formula; symmetry; system; functional; remark; result
Mn2TaAl; Fm-3m, no. 225; -; r2SCAN; -; "absolute local spin moment on Mn including SOC 2.94 Bohr magnetons; absolute local spin moment on Ta including SOC 0.80 Bohr magnetons; total spin moment (SOC included) 4.57 μB per formula unit"
cinnabar-type mercury(II) telluride; -; electron transport; HSE06+SOC; -; max. power factor/τ (T = 300 K) 12 ×10¹⁰ W/(m K² s)
Cu2Mg3(PO4)3; C2/c, no. 15; -; HSE06; -; size of the largest magnetic moment inside any copper atomic sphere 0.75 Bohr magnetons
IrCoGe; P4/nmm, no. 129; -; r2SCAN; doubtful: the cells may be in different spin or electronic states, so their differences needn't come from the stated change; net spin moment 0.61 Bohr magnetons per atom